SnAu$_2$CdS$_4$ in P2/c / r2SCAN, harmonic / upper-to-lower edge frequency ratio of the lowest phonon band gap (r2SCAN, 1 if no gap): 1.2 / phonon zero-point energy computed with the r2SCAN functional: 33.7 meV/atom / S$_{vib}$(298 K, r2SCAN): 295.2 J/(mol K)
Mg$_2$C$_3$ in C2/m / r2SCAN, harmonic / upper-to-lower edge frequency ratio of the lowest phonon band gap (r2SCAN, 1 if no gap): 1.09 / phonon zero-point energy computed with the r2SCAN functional: 93.3 meV/atom / S$_{vib}$(298 K, r2SCAN): 74.5 J/(mol K)
In$_5$As$_3$Se$_3$ in Pmm2 / r2SCAN+rVV10, harmonic / upper-to-lower edge frequency ratio of the lowest phonon band gap (r2SCAN, 1 if no gap): 1 / phonon zero-point energy computed with the r2SCAN functional: 26.0 meV/atom / S$_{vib}$(298 K, r2SCAN): 444 J/(mol K)
Cu$_2$MgGe in Cmcm / r2SCAN, harmonic / upper-to-lower edge frequency ratio of the lowest phonon band gap (r2SCAN, 1 if no gap): 1 / phonon zero-point energy computed with the r2SCAN functional: 30.3 meV/atom / S$_{vib}$(298 K, r2SCAN): 136.4 J/(mol K)
Zr3CuC in Cmcm / r2SCAN, harmonic / upper-to-lower edge frequency ratio of the lowest phonon band gap (r2SCAN, 1 if no gap): 1.87 / phonon zero-point energy computed with the r2SCAN functional: 43.1 meV/atom / S$_{vib}$(298 K, r2SCAN): 140.0 J/(mol K)
PdY$_3$O in Cmcm / r2SCAN, harmonic / upper-to-lower edge frequency ratio of the lowest phonon band gap (r2SCAN, 1 if no gap): 1 / phonon zero-point energy computed with the r2SCAN functional: 28.3 meV/atom / S$_{vib}$(298 K, r2SCAN): 181.0 J/(mol K)
B1 HfN / r2SCAN, harmonic / upper-to-lower edge frequency ratio of the lowest phonon band gap (r2SCAN, 1 if no gap): 2.71 / phonon zero-point energy computed with the r2SCAN functional: 58.2 meV/atom / S$_{vib}$(298 K, r2SCAN): 46.4 J/(mol K); vs lab value: standard entropy 45 J/(mol K) (298 K)
Ni$_2$CaO$_4$ in Pnma / r2SCAN, harmonic / upper-to-lower edge frequency ratio of the lowest phonon band gap (r2SCAN, 1 if no gap): 1 / phonon zero-point energy computed with the r2SCAN functional: 63.2 meV/atom / S$_{vib}$(298 K, r2SCAN): 125.3 J/(mol K) / volumetric heat capacity at 298 K in the harmonic approximation (r2SCAN): 3.37 MJ/(m³·K)
Ca3MoO6 in R-3 / r2SCAN, harmonic / upper-to-lower edge frequency ratio of the lowest phonon band gap (r2SCAN, 1 if no gap): 1.04 / phonon zero-point energy computed with the r2SCAN functional: 64.2 meV/atom / S$_{vib}$(298 K, r2SCAN): 188 J/(mol K)
ScLi$_2$HO$_2$ in P$\bar{3}$m1, element: H / r2SCAN, harmonic / upper-to-lower edge frequency ratio of the lowest phonon band gap (r2SCAN, 1 if no gap): 1 / phonon zero-point energy computed with the r2SCAN functional: 77.5 meV/atom / S$_{vib}$(298 K, r2SCAN): 91.8 J/(mol K) / r2SCAN mean phonon frequency ⟨ω⟩ of the H sublattice: 791 cm^-1 / H-sublattice mean force constant at the r2SCAN level: 38 N/m / r2SCAN rms vibrational amplitude of H per Cartesian direction at 0 K: 0.1497 angstrom
Cd$_2$Fe$_3$B in P4$_1$32 / r2SCAN, harmonic / upper-to-lower edge frequency ratio of the lowest phonon band gap (r2SCAN, 1 if no gap): 1.65 / phonon zero-point energy computed with the r2SCAN functional: 37.3 meV/atom / S$_{vib}$(298 K, r2SCAN): 189.6 J/(mol K)
PtEr in P6$_3$/mmc / r2SCAN, harmonic / upper-to-lower edge frequency ratio of the lowest phonon band gap (r2SCAN, 1 if no gap): 1 / phonon zero-point energy computed with the r2SCAN functional: 18.9 meV/atom / S$_{vib}$(298 K, r2SCAN): 89.0 J/(mol K)